At the r2SCAN level, MnCoAl2 (P4/mmm) shows a total magnetic moment of 2.54 μB/formula unit.
At the r²SCAN+rVV10 level, Y₅CoTe₄ (yttrium cobalt telluride) (I4/m, No. 87) shows a magnetic moment of 0.00 μB per formula unit.
At the r2SCAN level, Tl₂HgI₄ (thallium mercury iodide) (I4̄2m, No. 121) shows a total spin moment of 0.00 μB/formula unit.
At the HSE06+D3 level, LiIn(IO₃)₄ (P1̄, No. 2) shows a total spin moment per formula unit of 0.00 μB.